DFT results

Formula	Space group	Functional	Result
LiReMn2H6	Fm-3m	r2SCAN	ρ 6.44 g/cm^3; energy above the lowest-energy combination of other phases 74 meV per atom; cohesive energy of the solid 3.05 eV atom⁻¹
AlCl₃Sc₃	Pm3̄m	r2SCAN+rVV10	ρ 2.96 g/cm^3; energy above the lowest-energy combination of other phases 131 meV per atom; cohesive energy of the solid 4.39 eV atom⁻¹; electronic DOS g(EF) 0.19 per eV per atom